Calculated properties

r2SCAN meta-GGA predicts that interstitial H in amorphous Hf0.1818Si0.1818N0.1818O0.4545 (arithmetic mean over sites, Fermi level at EV, with respect to molecular H2) (remark: the same calculation in HSE06 failed its lab check in oxides; a learned potential made the glass) has an E_form for charge state +1 of -1.76 eV, an E_form for charge state 0 of 1.17 eV and an E_form for charge state -1 of 2.64 eV.
r2SCAN+U predicts that SrWF6 in P-1 has an elastic stiffness C11 of 69.8 GPa, an elastic stiffness C12 of 20.4 GPa, an elastic stiffness C13 of 18.8 GPa, an elastic stiffness C22 of 62.9 GPa, an elastic stiffness C23 of 46.2 GPa and an elastic stiffness C33 of 66.4 GPa.
r2SCAN meta-GGA predicts that La3Ir2Zn4 in C2/m has an interband ε2 at 3 eV of 14 and an interband ε2 at 5 eV of 5.9.
r2SCAN+rVV10 with HSE06 band edges predicts that ZrRh3 (100) on monoclinic Al2O3 (100) (remark: this method failed a lab check: a barrier's change between two metals on one substrate) has a ΦBn of 1.77 eV and a ΦBp of 4.87 eV.
PBEsol + SOC predicts that HfNi2Si2 in I4/mmm has an ωp (E ∥ a) of 4.7 eV and a ħω_p,c of 6.5 eV.
r2SCAN meta-GGA predicts that BiInO3 in C2/c has an elastic stiffness C46 of 4.4 GPa.
r2SCAN meta-GGA predicts that Fe2Zn5 in P4/mbm has an elastic stiffness C11 of 200 GPa, an elastic stiffness C12 of 59.0 GPa, an elastic stiffness C13 of 38.8 GPa, an elastic stiffness C33 of 267 GPa, an elastic stiffness C44 of 33.4 GPa and an elastic stiffness C66 of 51.5 GPa.
r2SCAN meta-GGA gives Ti4CuAlN2 in P-6m2 an interband ε2 at 0.5 eV of 40, an interband ε2 at 0.75 eV of 36, an interband ε2 at 1 eV of 47, an interband ε2 at 1.25 eV of 37, an interband ε2 at 1.5 eV of 19 and an interband ε2 at 2 eV of 16.
r2SCAN + SOC gives Ti6Fe5Pt in Cmmm a spin part of the magnetisation of 0.18 T.
SevenNet-0 (machine-learned potential) predicts that Fe2PdB2 in P4/mbm (remark: doubtful: it relaxed to a cell whose proportions differ from the given one's by over 8%) has an incompressibility of 193 GPa.
r2SCAN+rVV10 predicts that CuZn (110) deposited on W5Si3-structured W5Si3 (101) has an interfacial cleavage energy of 3.11 J/m^2, a metal–substrate work of adhesion Wa (not exceeding 2σ_metal) of 3.11 J/m^2, a contact angle of 23 ° and an interface spacing of 1.94 angstrom.
r2SCAN meta-GGA predicts that La6CoIr2Pt in R3 has a 5d-projected electron count per La site in the occupied bands of 2.1, an occupied La 5d band centre relative to EF of -2.21 eV, a 4f-projected electron count per La site in the occupied bands of 0.2, an occupied La 4f band centre relative to EF of -2.04 eV, a 3d-projected electron count per Co site in the occupied bands of 8.0 and an occupied Co 3d band centre relative to EF of -1.43 eV.
r2SCAN+rVV10 gives TlAgI3 in P21/m an average partial charge on thallium by Bader partitioning of 0.62 e, an average partial charge on silver by Bader partitioning of 0.36 e and an average partial charge on iodine by Bader partitioning of -0.33 e.
r2SCAN meta-GGA predicts that PdCuAg2 in F-43m has a 4d-projected electron count per Pd site in the occupied bands of 9.6, an occupied Pd 4d band centre relative to EF of -2.43 eV, a 3d-projected electron count per Cu site in the occupied bands of 9.8, an occupied Cu 3d band centre relative to EF of -2.19 eV, a 4d-projected electron count per Ag site in the occupied bands of 9.9 and an occupied Ag 4d band centre relative to EF of -4.80 eV.
HSE06 hybrid DFT predicts that Sc2CuAg in P4/mmm (remark: doubtful) has a DOS within ~0.2 eV of EF of 0.536 states/eV per atom and a Fermi velocity averaged over the Fermi surface of 5.769 10⁵ m/s.
HSE06+BSE predicts that Sr2WMoO8 in I-4 has an exciton binding energy (lowest direct state) of 2.013 eV, an EX (lowest bright state) of 4.632 eV and a n_BSE(589 nm) of 1.947.